First-principles data

We ran r²SCAN on VNiSb [P63/mmc] and found that its net magnetic moment per formula unit is 0.00 μB. When rhombohedral Co2MnLa [R-3m] is calculated with GGA-PBEsol (remark: other calculations of this phase find no net moment), the net magnetic moment per formula unit is 3.41 μB. We ran GGA-PBEsol on monoclinic Cu7Co [P2/m] (remark: another spin order may be lower) and found that its net magnetic moment per formula unit is 1.29 μB. We ran r²SCAN on Ca7Ni20H23 [Cmmm] (remark: the magnetic order is undecided) and found that its net magnetic moment per formula unit is 10.12 μB. We ran r2SCAN+rVV10 on LuBi2O4Br [P4/mmm] and found that its net magnetic moment per formula unit is 0.00 μB. We ran r²SCAN on cubic NbMg3O4 [I-43m] and found that its net magnetic moment per formula unit is 0.00 μB. When tetragonal InAlNiCo [I4/mmm] is calculated with GGA-PBEsol (remark: another spin order may be lower), the net magnetic moment per formula unit is 0.63 μB. We ran r²SCAN on hexagonal W2TiKSi6N12 [P-62m] and found that its net magnetic moment per formula unit is 0.00 μB. We ran r²SCAN on monoclinic Pt3Np2Si4 [P21/c] (remark: the magnetic order is undecided) and found that its net magnetic moment per formula unit is 8.13 μB. When tetragonal NaSbTeO6 [P42nm] is calculated with r2SCAN+rVV10, the net magnetic moment per formula unit is 0.00 μB. We ran r²SCAN on TiW4Ir3 [P-6m2] and found that its net magnetic moment per formula unit is 0.00 μB. We ran r²SCAN on Nb3C3Sb [P4/mmm] and found that its net magnetic moment per formula unit is 0.00 μB.